Simulation summary

Formula	Space group	Theory	Result
Pb5SSe2Te2	C2/m	DFT-r2SCAN	unit cell volume 618.2 Å³; number of atoms in the cell 20
InAl<sub>4</sub>Sb<sub>5</sub>	Cm	r2SCAN+SOC	unit cell volume (20 atoms) 609.7 Å³; volume per atom 30.49 Å³
Pr<sub>2</sub>Co<sub>7</sub>BP<sub>2</sub>	P6/mmm	DFT-PBE	unit cell volume (Z = 2) 320.4 Å³
CaGe<sub>2</sub>P<sub>2</sub>	R-3m	r2SCAN+rVV10	unit cell volume (hexagonal axes, Z = 3) 306.4 Å³
uranium diantimonide (USb<sub>2</sub>)	Pnma	DFT-r2SCAN	unit cell volume (Z = 4) 336.4 Å³; volume per atom 28.03 Å³
Zr(CO<sub>3</sub>)F<sub>2</sub>	Cmm2	DFT-HSE06	unit cell volume 199.8 Å³; number of formula units Z 2; volume per atom 14.27 Å³
B5P3Sb2	R3m	DFT-r2SCAN	unit cell volume (hexagonal axes, Z = 3) 425.3 Å³; volume per atom 14.18 Å³
AgInZrBr<sub>6</sub>	P-31c	r2SCAN+rVV10	unit cell volume (Z = 2) 587.9 Å³
Mn<sub>4</sub>F<sub>13</sub>	P1	r2SCAN+rVV10	unit cell volume 211.6 Å³; number of formula units Z 1
Hf2VNi	P4/mmm	DFT-r2SCAN	unit cell volume (Z = 1) 68.48 Å³
β-molybdenum monoboride	Cmcm	PET-OMat-S (machine-learned potential)	unit cell volume 83.06 Å³; number of atoms in the cell 8; volume per atom 10.38 Å³
ZrSnGe<sub>4</sub>Si<sub>2</sub>O<sub>16</sub>	Cm	DFT-PBEsol	unit cell volume 468.7 Å³; number of formula units Z 2
YCo<sub>2</sub>Ni	R-3m	DFT-r2SCAN	unit cell volume (hexagonal axes) 518.8 Å³; number of formula units Z 9; volume per atom 14.41 Å³
W2Be3Si	P63/mmc	DFT-r2SCAN	unit cell volume 130.7 Å³; number of formula units Z 2
Cs2LuScSe4	R-3m	SevenNet-0 (machine-learned potential)	unit cell volume (hexagonal axes) 744.8 Å³; number of formula units Z 3
Pt<sub>2</sub>Te<sub>3</sub>	P-3m1	r2SCAN+rVV10	unit cell volume 283.2 Å³; number of atoms in the cell 10; volume per atom 28.32 Å³
HfZrB<sub>3</sub>	Cmcm	DFT-r2SCAN	unit cell volume 226.6 Å³; number of atoms in the cell 20
Sn2BiSbS5	R3m	vdW-DF-cx	unit cell volume (hexagonal axes) 670.2 Å³; number of formula units Z 3
niobium(IV) oxide (NbO<sub>2</sub>)	P-6m2	rev-vdW-DF2	unit cell volume (12 atoms) 148.8 Å³; volume per atom 12.40 Å³
Be<sub>4</sub>Se<sub>3</sub>S	P-43m	DFT (LDA)	unit cell volume 126.4 Å³; number of formula units Z 1; volume per atom 15.80 Å³
InGaAsSb	R3m	r2SCAN+D3(BJ)	unit cell volume (hexagonal axes) 341.7 Å³; number of formula units Z 3; volume per atom 28.48 Å³
Cs<sub>3</sub>As<sub>2</sub>Cl<sub>9</sub>	P-3m1	DFT-HSE06	unit cell volume 451.2 Å³; number of formula units Z 1
Li3ScO3	Cm	DFT-r2SCAN	unit cell volume (28 atoms) 261.8 Å³
Hg<sub>3</sub>Zn<sub>2</sub>Se<sub>2</sub>Te<sub>3</sub>	Cm	DFT-PBEsol	unit cell volume (20 atoms) 583.4 Å³